Simulation summary

r2SCAN+rVV10 run on P6/mmm AlB2(0001) on Fm-3m ScS(100), fit 2 finished: work of separation = 2.78 J/m², shortest distance across = 2.41 Å, contact potential = 3.32 eV
DFT (r2SCAN) run on SrCu2RhN3 (Pm) finished: density = 4.86 g/cm³, energy above competing phases = 43 meV/atom, cohesive energy = 4.44 eV/atom, states at Fermi level = 0.25 per eV per atom
TM run on Sr₂Au₃Al₄As (P4̄m2) (remark: doubtful: it includes the strain energy of another functional's geometry) finished: formation energy = -0.52 eV per atom
r2SCAN+U run on cubic Cr₃B₇O₁₃Cl boracite, at 300 K finished: frequency below which heat is carried (50%) = 152 cm-1, frequency below which heat is carried (90%) = 701 cm-1
DFT (PBEsol) run on In4SnS3 (I4/mmm), on the lattice of In4GeS3 finished: density of states within about 0.2 eV of the Fermi level = 0.249 states/eV per atom
DFT (LDA) run on RuSi (F4̄3m) finished: energy relative to the CsCl type structure = 1084 meV/atom
r2SCAN+rVV10 run on vertical CF/WS₂ heterostructure of monolayers finished: binding energy = 15.7 meV/Å², spacing = 3.02 Å
r2SCAN+U run on HfTi2O5 (P21/c) finished: computed band gap = 1.04 eV
DFT (PBEsol) run on TiNbVBi (I4/mmm) finished: lowest optical phonon at the zone centre (negative if imaginary) = 73.20 cm⁻¹
r2SCAN+rVV10 with HSE06 band edges run on ZrOTe (P4/nmm), N on O's site finished: transition level above valence band (0/-1) = 0.02 eV, transition level below conduction band (0/-1) = 1.27 eV
DFT (r2SCAN) run on AgPd(SO₄)₂ (P1̄) finished: mean electron effective mass = 11.00 electron masses
r2SCAN+rVV10 shifted to the HSE06 gap run on C13H13ClFNO6 (P21) finished: onset of direct absorption at 1 per μm = 3.95 eV, computed onset above band gap = 0.01 eV, onset of direct absorption at 10 per μm = 5.62 eV, direct absorption at 589 nm = 0.00 per μm, efficiency of an ideal solar cell 0.5 μm thick by direct absorption = 0.0 %
an optimally tuned hybrid (PBE-based) run on hexagonal perovskite Ba₅Nb₄O₁₅ finished: tuned share of exact exchange at short range = 23.2 %, spread of the Wannier function that it's tuned on = 1.45 Å²
DFT (r2SCAN) run on Y₅Zn₂Al (I4/mcm) finished: nearest neighbours (Zn–Zn) = 2.88 Å, nearest neighbours (Y–Zn) = 3.02 Å, nearest neighbours (Y–Al) = 3.28 Å
DFT (r2SCAN) run on HfZr2AgN (P4/mmm) (remark: metallic, and in good metals electrons carry most of the heat) finished: bulk over shear modulus = 1.79, longitudinal sound speed = 5.51 km/s, transverse sound speed = 3.12 km/s, mean sound speed = 3.47 km/s, Debye temperature = 397 K, minimum lattice thermal conductivity = 0.97 W/(m K)
r2SCAN+rVV10 run on tetragonal CuBSe₂(101) with an orthorhombic Sc₂S₃(001) overlayer finished: work of separation = 0.68 J/m², shortest distance across = 2.17 Å, interface dipole = -0.18 eV